Computed values

With r2SCAN, we obtain for TiMo8 (space group I4/mmm) a smallest molybdenum–molybdenum separation d$_{min}$ of 2.69 angstrom and a nearest-neighbour bond length d(Ti–Mo) of 2.75 angstrom.

With r²SCAN+rVV10, we obtain for rhombohedral Ba$_3$InCmS$_6$ (space group #167) an energy above the ground-state hull of 0.0 meV atom⁻¹, a cohesion energy of 5.01 eV/atom, a crystallographic density D$_x$ of 5.45 g/cm3, a total magnetization of 0.00 μB per formula unit and an E$_{form}$ (SOC) of -2.101 eV/atom.

Calculations on NiPtCuGa (space group F-43m) with r2SCAN yield a reflectance at 450 nm of 52 %, a reflectance at 550 nm of 55 %, a reflectance at 633 nm of 51 % and a reflectance at 650 nm of 52 %.

Calculations on rhombohedral ordered Hg$_{0.5}$Zn$_{0.5}$S (space group #160) with PBEsol yield a length of lattice vector a of 3.956 angstrom, a cell parameter along the c axis of 19.66 angstrom, a crystallographic density D$_x$ of 6.170 g/cm3 and a mean nearest-neighbor separation of 2.376 angstrom.

Calculations on Cr3Fe3BP2 (space group P-62m) with r2SCAN yield a magnetization M of 0.00 μB/atom.

With HSE06, we obtain for Te vacancy in BeTe (space group F-43m) (remark: further charges may be stable) a (+1/+2) CTL above the VBM of 1.25 eV, a (+1/+2) CTL below the CBM of 1.44 eV, a (0/+1) CTL above the VBM of 1.47 eV, a (0/+1) CTL below the CBM of 1.22 eV, a (−2/0) CTL above the VBM of 2.13 eV and a (−2/0) CTL below the CBM of 0.56 eV.

With HSE06, we obtain for monoclinic NaInTeSe (space group #9) a calculated energy gap of 2.15 eV.

Calculations on orthorhombic Sc$_{20}$Mn$_3$Ni$_4$ (space group #38) with r2SCAN yield a formation energy per atom of -0.15 eV/atom.

Calculations on tetragonal ThOS (thorium oxysulfide) (space group #129) with r2SCAN yield a band center of the strongest IR absorption of 173 cm-1, an integrated intensity of the strongest infrared absorption band of 947 km/mol, a total intensity of the IR-active modes of 2942 km/mol and an ω$_{LO}$,max of 580 cm-1.

With r²SCAN+rVV10, we obtain for triclinic C$_{10}$H$_4$Cl$_2$N$_2$S (space group #2) a C$_{45}$ of -1.0 GPa, a C$_{46}$ of -1.4 GPa and a C$_{56}$ of 0.2 GPa.

Calculations on tetragonal Ti$_3$Mo$_2$Pd (space group #123) with r2SCAN yield a reflectance at 450 nm of 51 %, a reflectance at 550 nm of 59 %, a reflectance at 633 nm of 60 % and a reflectance at 650 nm of 61 %.

Calculations on Al4As2O9 (space group Pbam) (at 300 K) with r2SCAN yield a frequency at which the normalised accumulated lattice thermal conductivity for 100 nm crystallites reaches 50% of 109 cm-1 and a frequency at which the normalised accumulated lattice thermal conductivity for 100 nm crystallites reaches 90% of 353 cm-1.

Calculations on orthorhombic Ga$_2$S$_2$Se (space group #44) with r²SCAN+D3(BJ) (remark: doubtful: it includes the strain energy of another functional's geometry) yield a formation energy per atom of -0.81 eV/atom.

With r²SCAN+rVV10, we obtain for monoclinic Hg$_2$PaBr$_4$ (space group #12) a Hg 5d electron count per atom (filled states) of 10, a band center ε_5d − E$_{VBM}$ of occupied Hg states of -5.11 eV, a Pa 6d electron count per atom (filled states) of 2.2, a Pa 5f electron count per atom (filled states) of 1.8, a band center ε_5f − E$_{VBM}$ of occupied Pa states of -1.37 eV and a Br 4p electron count per atom (filled states) of 5.2.

With r2SCAN, we obtain for cubic YTiZn$_4$ (space group #216) a wavelength of the dip in R(λ) of 450 nm and a minimum reflectance of the dip of 41 %.

Calculations on MnAu6In (space group C2/m) with r2SCAN yield a slope of ln(magnetic moment) vs. ln(volume) of 0.19 and a B of 128 GPa.